DFT results

Crystal & Space group & Case & Theory & Remark & Result \\
\hline
Cu2ZnGeO4 & Pc & - & DFT-HSE06 & - & mean atomic volume 12.1 Å³/atom \\
Bi2Te3-type In$_{2}$Te$_{3}$ & R-3m & - & r2SCAN+rVV10 & - & bulk modulus 35 GPa \\
KSmS2 & R-3m & - & SCAN+rVV10 & - & highest spin magnetic moment among all atomic sites 5.017 μ_B \\
double perovskite La$_{2}$MgGeO$_{6}$ & - & Au$_\text{i}$ center & the study of a defect (r2SCAN, against HSE06's band edges) & - & ΔE$_{f}$ of the defect at midgap under optimal growth conditions for its formation 7.83 eV; formation energy of interstitial Au at mid-gap, referenced to elemental Au 7.83 eV \\
Tb$_{2}$Cu$_{2}$Cd & Cmmm & - & DFT-r2SCAN & - & ΔH$_{f}$ -0.34 eV per atom \\
C$_{2}$H$_{6}$Cd$_{3}$I$_{6}$N$_{2}$O$_{2}$ & Pnnm & - & r2SCAN+rVV10 & - & E$_{hull}$ 62 meV per atom; atomization energy per atom 3.37 eV per atom; density 4.34 g cm⁻³; DFT+SOC formation energy -0.624 eV per atom \\
CaNiO$_{3}$ & I4/mcm & - & r2SCAN+U & - & EFG tensor eigenvalue V$_{zz}$ for Ca -3.23 ×10²¹ V/m²; asymmetry parameter of the electric field gradient at Ca 0.00; absolute value of the nuclear quadrupole coupling constant of calcium 3.18 MHz; highest-frequency Ca NQR line 0.682 MHz; EFG tensor eigenvalue V$_{zz}$ for Ni 1.48 ×10²¹ V/m²; asymmetry parameter of the electric field gradient at Ni 0.00 \\
Zr2AgAl2 & P4/mbm & (100) surface, 9.9 Å film & DFT-HSE06 & - & mean density of states in a window of roughly ±0.2 eV centred on E$_{F}$ 0.493 states/eV per atom \\
amorphous Sb$_{54}$Ge$_{13}$Te$_{33}$ & - & - & r2SCAN+rVV10 & a learned potential made the glass; this method failed its lab check; its conductivities tend to be low & Allen-Feldman thermal conductivity at 300 K 0.161 W/(m K); thermal diffusivity κ/(ρc) at 300 K 0.131 mm²/s \\
ordered CdSnSb$_{1.5}$P$_{0.5}$ & C2 & mobile holes (h⁺) & HSE06 with spin–orbit coupling & - & S at carrier concentration 1e+18 cm⁻³ and T = 300 K 359 uV/K; S at carrier concentration 1e+19 cm⁻³ and T = 300 K 190 uV/K; S at carrier concentration 1e+20 cm⁻³ and T = 300 K 80 uV/K; S at carrier concentration 1e+21 cm⁻³ and T = 300 K 28 uV/K \\
Na$_{4}$Ga$_{3}$Si$_{3}$O$_{12}$Br & P-43n & - & DFT-r2SCAN & - & d$_{NN}$(Si–O) 1.63 Å; d$_{NN}$(Ga–O) 1.82 Å; d$_{NN}$(Na–O) 2.30 Å; d$_{NN}$(Na–Br) 2.82 Å \\
BaSn$_{2}$O$_{3}$ & Imma & - & DFT-r2SCAN & - & conduction-band density-of-states effective mass 0.81 m0; effective conduction band density of states (300 K) 1.8e+19 cm⁻³; energy separation to the next conduction band 0.61 eV; m$_{h}$* 0.46 m0; m$_{dh}$* 0.84 m0; N$_{V}$ (300 K) 1.9e+19 cm⁻³ \\
Sc$_{2}$In$_{2}$Al$_{3}$N$_{7}$ & Cm & - & DFT-r2SCAN & doubtful & harmonic average of the effective mass of holes over crystal directions 1.102 m0 \\
Ti$_{2}$NiP$_{2}$ & P6$_{3}$/mmc & - & DFT-r2SCAN & - & small-sphere absorption in water over the 400–700 nm range 15 μm²/μm³; small-sphere absorption in water over the 700–1350 nm range 4.8 μm²/μm³ \\
PbSb2O6 & P-31m & - & rMS-RPBEl & - & conduction-band effective mass 0.39 m0 \\
Sc3S2 & R-3m & -1.2% uniaxial strain along [0001] & DFT-r2SCAN & - & e-ph resistivity at 300 K (I ∥ ab) 106.2 micro-ohm cm; 300 K lattice-scattering resistivity along c 66.22 micro-ohm cm; λ$_{ep}$ 0.400; mean free path l$_{e}$ of conduction electrons at 300 K 2.795 nm \\
Hf$_{3}$Te$_{2}$ & I4/mmm & - & DFT-r2SCAN & - & rms electron velocity at the Fermi level 4.67 10⁵ m/s; plasma energy along the a direction 3.62 eV; b-axis plasma frequency 3.62 eV; ω$_{p}$ (E ∥ c) 1.42 eV; average plasma frequency parallel to the layers calculated with r2SCAN 3.62 eV \\
half-Heusler LiInGe & F-43m & electrons & r2SCAN with spin–orbit coupling & The undoped crystal's own electrons and holes change the coefficient by 10 μV/K or more up to 10¹⁹ per cm³ at 600 K and up to 10²⁰ at 900 K, and the second set's often at heavier doping and lower temperature too. Those values hang on the gap, and on giving electrons and holes the same relaxation time. r2SCAN can close a real gap & maximum power factor per unit relaxation time (PF/τ) at 300 K 24 ×10¹⁰ W/(m K² s); maximum power factor per unit relaxation time (PF/τ) at 600 K 70 ×10¹⁰ W/(m K² s); maximum power factor per unit relaxation time (PF/τ) at 900 K 130 ×10¹⁰ W/(m K² s) \\
ScTi$_{4}$N$_{5}$ & C2/m & - & DFT-r2SCAN & - & density 5.11 g cm⁻³; atomization energy per atom 6.59 eV per atom; electronic DOS g(E$_{F}$) 0.314 per eV per atom \\
Sr$_{2}$EuTe$_{3}$ & P-3m1 & - & r2SCAN+rVV10 & - & mean atomic volume 36.3 Å³/atom \\
AgPdF$_{6}$ & P-1 & - & DFT-r2SCAN & - & E$_{hull}$ 5 meV per atom; atomization energy per atom 2.94 eV per atom; density 5.14 g cm⁻³ \\
AlInAs$_{2}$(112) [zincblende (110)]/InGaN$_{2}$(100) [wurtzite (11-20)] stack & - & - & r2SCAN+rVV10 & - & ideal work of separation (W$_{sep}$) 1.48 J m-2; shortest distance across the interface 1.87 Å; interfacial dipole 0.771 eV \\
CuAgCdSiSe$_{2}$Te$_{2}$ & P1 & - & DFT-r2SCAN & - & ΔH$_{f}$ -0.33 eV per atom \\
RbSrUBr$_{6}$ & P-31c & - & r2SCAN+U & - & EFG tensor eigenvalue V$_{zz}$ for Rb 0.24 ×10²¹ V/m²; asymmetry parameter of the electric field gradient at Rb 0.00; absolute value of the nuclear quadrupole coupling constant of rubidium 0.766 MHz; highest-frequency Rb NQR line 0.383 MHz; EFG tensor eigenvalue V$_{zz}$ for Sr 1.02 ×10²¹ V/m²; asymmetry parameter of the electric field gradient at Sr 0.00 \\
a-Be$_{0.8}$Ca$_{0.2}$O on top of 4H-SiC & - & - & r2SCAN with hybrid band edges & a learned potential made the glass & valence band discontinuity (hole barrier) 2.664 eV \\
Fr$_{2}$Tl$_{3}$I$_{5}$ & C2/m & - & HLE16 & doubtful & conduction-band effective mass 1.31 m0 \\
stannite CuZn$_{2}$InS$_{4}$ & I-42m & evaluated at temperature T = 300 K & DFT-r2SCAN & - & median mean free path of heat-carrying phonons 240 nm; median speed of heat-carrying phonons 2.6 km s⁻¹; median heat-carrier lifetime 89 ps \\
Hf$_{2}$MoZn & P4/mmm & - & DFT-r2SCAN & - & avg. Im ε$_{inter}$ for λ from 800 to 2500 nm 27 \\
Pb$_{7}$SSe$_{5}$Te & R3m & - & PET-OMat-S (machine-learned potential) & - & ΔH$_{f}$ -0.54 eV per atom \\
PbTi4(PO4)6 & R-3 & - & DFT-r2SCAN & - & conduction-band density-of-states effective mass 23 m0; effective conduction band density of states (300 K) 2.7e+21 cm⁻³; energy separation to the next conduction band 0.00 eV; m$_{h}$* 12 m0; m$_{dh}$* 15 m0; N$_{V}$ (300 K) 1.5e+21 cm⁻³ \\
MgZrIrAl & F-43m & - & GW (G0W0 from HSE06) & - & calculated electronic band gap 1.59 eV \\
Pd$_{2}$Al & Pnma & - & DFT-r2SCAN & - & ΔH$_{f}$ -0.83 eV per atom \\